Crystal  Symmetry  Functional  Magnetic moment [μB/formula unit]
LaLi3Pu2S6  C2/m  r2SCAN  0.00